DFT results

DFT-PBEsol predicts that Ag<sub>4</sub>Au<sub>2</sub>NbS<sub>8</sub>Ta (P-4m2) has a unit cell volume of 413.8 Å³ and a number of formula units Z of 1.